Calculated properties

TlAgThS3 (Cmcm, no. 63) was studied in r²SCAN, where its volume of the unit cell equals 629.8 Å³ and its number of atoms in the cell equals 24.

Within r²SCAN, MgDyAlPb2 (P3m1, no. 156) is found to have a volume of the unit cell of 138.6 Å³ and a number of atoms in the cell of 5.

Within SevenNet-0 (machine-learned potential), Al2TeS (Fmmm) (remark: doubtful: it relaxed to a cell whose proportions differ from the given one's by over 8%) is found to have a volume of the unit cell (32 atoms) of 812.0 Å³.

potassium vanadium trifluoride (KVF3) (P-1, no. 2) was studied in GGA-PBE, where its volume of the unit cell equals 171.5 Å³, its number of atoms in the cell equals 10 and its volume per atom equals 17.15 Å³.

Within PET-MAD-S 1.6 (machine-learned potential), Sc3O4At (P4/mmm, no. 123) is found to have a volume of the unit cell of 124.3 Å³, a number of atoms in the cell of 8 and a volume per atom of 15.53 Å³.

Within PET-MAD-S 1.6+D3(BJ) (machine-learned potential), AlClBr2 (P1, no. 1) is found to have a volume of the unit cell of 203.7 Å³, a number of formula units Z of 2 and a volume per atom of 25.46 Å³.

Al2Sn (Fm-3m) was studied in GGA-PBE, where its volume of the unit cell equals 300.8 Å³, its number of formula units Z equals 4 and its volume per atom equals 25.07 Å³.

Within r2SCAN+U, SnV3O8 (P1) is found to have a volume of the unit cell (12 atoms) of 124.2 Å³.

Au3CuSb4 (P2/m, no. 10) was studied in PET-OMAD-S (machine-learned potential), where its volume of the unit cell (8 atoms) equals 176.7 Å³.

Within r²SCAN, Ag2NbO3 (P4/mmm, no. 123) is found to have a volume of the unit cell (Z = 2) of 188.8 Å³.

Within GGA-PBEsol, Ti4CN3 (Pm-3m, no. 221) is found to have a volume of the unit cell of 75.40 Å³ and a number of atoms in the cell of 8.

Within GGA-PBE, fcc indium metal is found to have a volume of the unit cell of 108.9 Å³ and a number of atoms in the cell of 4.